Within r2SCAN meta-GGA, crystalline Ta3Os on amorphous HfSiO4 with 4.5 O/nm² between them (remark: a learned potential made the glass) is found to have a work function of the parted electrode of 4.821 eV and a unrelaxed work of separation of 1.638 J/m².

a-ZrO2 with an AgMo metal gate was studied in r2SCAN meta-GGA (remark: a learned potential made the glass), where its work function of the parted electrode equals 4.044 eV and its unrelaxed work of separation equals 0.931 J/m².

Within r2SCAN meta-GGA, crystalline Ta3MoC4 on amorphous HfSiO4 with 7 O/nm² between them (remark: a learned potential made the glass) is found to have a work function of the parted electrode of 5.297 eV.